Computed values

HfTi2Mn2H2 [No. 139], double counting: fixed, bands: r2scan, kelvin: 600 / r²SCAN+DMFT at 600 K with a fixed double counting / magnetic-ion character at the poorer band edge in DMFT, set to 0 if gapless or if a wide band determines the gap: 0.00 % / electronic heat capacity coefficient by DMFT: 16.1 mJ/(mol K²)
Na4B2O5 [C2/c] / r2SCAN / vibrational entropy at 50 K: 11 J/(mol K) / vibrational entropy at 100 K: 53 J/(mol K) / vibrational entropy at 200 K: 141 J/(mol K) / vibrational entropy at 298 K: 212 J/(mol K) / vibrational entropy at 600 K: 364 J/(mol K) / vibrational entropy at 1000 K: 493 J/(mol K)
Nb3RuB7 [No. 63] / r2SCAN / energy above the convex hull: 69 meV per atom / crystal binding energy relative to isolated atoms: 6.88 eV per atom / density of states at the Fermi energy: 0.24 per eV per atom / band-structure Sommerfeld coefficient γ_band: 6.4 mJ/(mol K²) / density ρ: 7.25 g/cm³
TaTi3 [No. 139] / PBEsol+DMFT / electronic heat capacity coefficient: 17.708 mJ/(mol K²)
Na2LiPb [No. 216] / PET-OMAD-S (machine-learned potential) / lowest zone-center optical phonon frequency (negative if imaginary): 98.12 1/cm / αV/3 (300 K): 47.04 ppm/K / average Grüneisen parameter at 300 K: 1.589 / molar heat capacity at constant pressure and 300 K: 102.32 J/(mol K) / S_298.15: 173.68 J/(mol K)
SrMn2(PO4)2 [No. 148] / r²SCAN+U / vibrational entropy at 50 K: 21 J/(mol K) / vibrational entropy at 100 K: 70 J/(mol K) / vibrational entropy at 200 K: 169 J/(mol K) / vibrational entropy at 298 K: 251 J/(mol K) / vibrational entropy at 600 K: 432 J/(mol K) / vibrational entropy at 1000 K: 584 J/(mol K)
stoichiometric Pd5Al / r2SCAN / excess volume relative to the pure elements: -3.07 % / ΔHf: -274.38 kJ/mol / energy relative to competing phases: -31.80 kJ/mol / Young's modulus E: 148.600 GPa / bulk modulus (K): 177.2 GPa / shear modulus: 54.6 GPa
LaIrRhSb2 [P4/nmm] / PBEsol+DMFT / electronic heat capacity coefficient: 10.085 mJ/(mol K²)
Sr3AlO4F [No. 140] / r2SCAN / isochoric molar heat capacity at 50 K: 39.6 J/(mol K) / isochoric molar heat capacity at 100 K: 96.3 J/(mol K) / isochoric molar heat capacity at 200 K: 155.7 J/(mol K) / isochoric molar heat capacity at 298 K: 183.6 J/(mol K) / isochoric molar heat capacity at 600 K: 211.5 J/(mol K) / isochoric molar heat capacity at 1000 K: 219.6 J/(mol K)
Rh3Pt [No. 139] / PBEsol+DMFT / electronic heat capacity coefficient: 15.560 mJ/(mol K²)
HfTiGe2Te2 [No. 99] / PBEsol+DMFT / electronic heat capacity coefficient: 2.808 mJ/(mol K²)
Ni3Sn2 with Pd on 6 of 12 Ni sites and Zn on 4 of 8 Sn sites / r2SCAN (remark: it fails the test of stability) / excess volume relative to the pure elements: -4.57 % / ΔHf: -0.319 eV/atom / energy relative to competing phases: 0.10 eV/atom